CdHg4Se4Te (I-4m2, tetragonal) by DFT-r2SCAN => unit cell volume (20 atoms) 611.1 Å³, volume per atom 30.56 Å³
LiBC (P63/mmc, hexagonal) by r2SCAN+rVV10 => unit cell volume (6 atoms) 45.30 Å³
CaFe2B2O7 (R-3c, rhombohedral) by PBE+U => unit cell volume (hexagonal axes) 1051 Å³, number of atoms in the cell 72
intermetallic EuAl4 (I4/mmm, tetragonal) by DFT-r2SCAN => unit cell volume 210.2 Å³, number of formula units Z 2, volume per atom 21.02 Å³
CdZn5S3Se3 (Cm, monoclinic) by PET-OMat-S (machine-learned potential) => unit cell volume (Z = 2) 548.0 Å³
intermetallic Cs2HgPb (Cmcm, orthorhombic) by r2SCAN+rVV10 => unit cell volume (16 atoms) 731.5 Å³, volume per atom 45.72 Å³
intermetallic TiZnMg2 (P4/mmm, tetragonal) by TM => unit cell volume 69.82 Å³, number of atoms in the cell 4
Sr2Ca2BiSbO (I4mm, tetragonal) by r2SCAN+rVV10 => unit cell volume (14 atoms) 389.9 Å³, volume per atom 27.85 Å³
Sr2Sc2Bi2S (I4/mmm) by DFT-r2SCAN => unit cell volume 412.7 Å³, number of formula units Z 2, volume per atom 29.48 Å³
ZrTiSi2 (zirconium titanium silicide) (Pmn21, orthorhombic) by SevenNet-0 (machine-learned potential) => unit cell volume 131.0 Å³, number of formula units Z 2
Cr5C4 (chromium carbide) (I4/m, tetragonal) by DFT-r2SCAN => unit cell volume 173.7 Å³, number of atoms in the cell 18
LaPtSn2Si (I4mm) by DFT-PBEsol => unit cell volume (10 atoms) 224.3 Å³, volume per atom 22.43 Å³